Simulation summary

Ca3HgTi4O12 (space group P42mc) / r²SCANh / M_tot 0.00 μB per formula unit
NpTlSbO6 (space group Imma, orthorhombic) / r²SCAN+U / M_tot 0.00 μB per formula unit
TaPO2N2 (space group Fdd2, orthorhombic) / r²SCAN+rVV10 / M_tot 0.00 μB per formula unit
perovskite Ni3MgC / HSE06+D3 / M_tot 0.85 μB per formula unit
Ti3Ru4Ni2Al3 intermetallic (space group P-3m1, trigonal) / GGA-PBEsol / M_tot 0.50 μB per formula unit
CdPa4O10 (space group I4/m) / r²SCAN / M_tot 2.00 μB per formula unit
Fe4InGaN2 (space group P-6m2) / r²SCAN (remark: another spin order may be lower) / M_tot 5.17 μB per formula unit
RbCoF3 (space group P63/mmc) / r²SCAN (remark: the magnetic order is undecided) / M_tot 0.00 μB per formula unit
Hf4Fe2IrRh intermetallic (space group P4/mmm, tetragonal) / N12 (remark: another spin order may be lower) / M_tot 1.67 μB per formula unit
VHfS3Se (space group Pm, monoclinic) / r²SCAN (remark: another spin order may be lower) / M_tot 1.04 μB per formula unit
gamma′-AlNi3 / rMS-RPBEl / M_tot 0.89 μB per formula unit
RaMgSi (space group P4/nmm) / r²SCAN / M_tot 0.00 μB per formula unit
MnFeSn intermetallic (space group Pnma, orthorhombic) / r²SCAN (remark: the magnetic order is undecided) / M_tot 6.04 μB per formula unit
LiScTiO4 (lithium scandium titanium oxide) (space group C2, monoclinic) / r²SCAN / M_tot 0.00 μB per formula unit
FeCoB2 (iron cobalt boride) (space group Pmn2_1, orthorhombic) / revPBE / M_tot 1.2 μB per formula unit
Sm2HgO4 (samarium mercury oxide) (space group C2/m, monoclinic) / HSE (remark: 4f moments left out) / M_tot 0.00 μB per formula unit